Computed values

Formula, Symmetry, System, Functional, Remark, Formation energy with Fermi level in mid gap [eV]
Zn2SnSiN4, Pmn21, "N vacancy, site 2a at 0 0.68 0.33, in equilibrium with the phases into which the crystal would decompose", r²SCAN with HSE06 band edges, -, 1.73
Nb3TeI7, P3m1, "H_{i} center, equilibrated with the crystal's decomposition phases", r²SCAN+rVV10 with HSE06 band edges, -, 1.32
Mg3Sb2, P-3m1, "Li_{Mg} center, at (0, 0, 0) on Wyckoff site 1a, growth optimized to form this defect", r²SCAN+rVV10 with HSE06 band edges, -, 0.06
InBiS3, Pnma, "S_{i} center, in the growth environment that most promotes this defect", r²SCAN+rVV10 with HSE06 band edges, further charges may be stable, 1.11
β-GaS, P6_3/mmc, "P_{S} center, in the growth environment that most promotes this defect", r²SCAN+rVV10 with HSE06 band edges, -, 0.83
ordered Ga0.25Al0.75As, P-43m, "V_{Ga} center, in the growth environment that most promotes this defect", r²SCAN with HSE06 band edges, -, 3.03
Au2Se3O10, Cmc2_1, "H_{i} center, equilibrated with the crystal's decomposition phases", r²SCAN+rVV10 with HSE06 band edges, further charges may be stable, 0.12
C16H17N3O4, P-1, "V_{H} center, 2i, frac. coords. 0.19 0.44 0.7, atomic μ fixed by the host's decomposition phases", r²SCAN+rVV10 with HSE06 band edges, -, 1.88